DFT results

| Compound | Symmetry | Functional | Remark | Ionic contribution to the electro-optic coefficient r41 [pm/V] |
|---|---|---|---|---|
| Ba3Sn2 | P43212 | DFT (r2SCAN) | signs depend on the cell's orientation | -0.73 |